DFT results

We ran r2SCAN meta-GGA on delafossite CuRhO₂ (011̄5) in R3̄m (terminated by half a plane of Cu over RhO₂) and found that its filled surface states above valence top is 0.18 eV, its empty surface states below conduction bottom is 0.19 eV and its tensile surface stress averaged over directions is 0.9 N/m.